Simulation summary

monoclinic Ca-Mg-Sn compound CaMg5Sn6 (C2/m) | DFT (r2SCAN) | E above hull: 123 meV/atom | cohesive energy: 2.69 eV/atom | DOS(EF): 0.26 per eV per atom | bare Sommerfeld coefficient: 7.3 mJ/(mol K²) | calculated density: 4.82 g/cm^3 | formation energy with SOC: -0.176 eV/atom
monoclinic GeSiN2O (Cc) | DFT (PBEsol) | lowest zone-center optical phonon frequency (negative if imaginary): 164.1 1/cm | average linear CTE at 300 K: 2.572 ppm/°C | thermodynamic Grüneisen parameter γth at 300 K: 0.370 | Cp at 300 K: 77.30 J/(mol K) | entropy at 298.15 K: 67.15 J/(mol K)